{"formula": "monoclinic Ca2O8Zr3", "sg": "C2/m", "case": "Zr on the Ca site", "xc": "r2SCAN with HSE06 band edges", "remark": "further charges may be stable", "zero phonon line (hole capture at charge +1) [eV]": 4.55, "relaxation energy (hole capture at charge +1) [eV]": 0.86, "mean phonon energy (hole capture at charge +1) [meV]": 67, "lower bound on the Huang Rhys factor (hole capture at charge +1)": 12.8, "classical barrier to nonradiative capture (hole capture at charge +1) [eV]": 3.94, "emission peak if radiative (hole capture at charge +1) [eV]": 3.69}